Calculated properties

C12H10Dy2O16 in P-1, O vacancy, site 2i at 0.02 0.82 0.51 by DD-RSH-CAM (remark: 4f levels left out) → (2+/0) transition level above the valence band 3.38 eV, (2+/0) transition level below the conduction band 3.20 eV
Ca₂RuZn₂ in Immm, no. 71 by DFT-r2SCAN → magnitude of e²qQ/h at the Ru site 64.8 MHz, highest Ru NQR frequency 19.2 MHz, principal EFG component Vzz at the Zn site 5.84 ×10²¹ V/m², electric field gradient asymmetry η at the zinc nucleus 0.96, magnitude of e²qQ/h at the Zn site 17.2 MHz, highest Zn NQR frequency 4.59 MHz